Calculated properties

At the r2SCAN level, KLi2SbSe3S in Cm shows a cell volume V (16 atoms) of 426.9 Å³. At the rVV10 level, RhAlCl6 in C2 shows a volume of the conventional unit cell (Z = 2) of 358.4 Å³.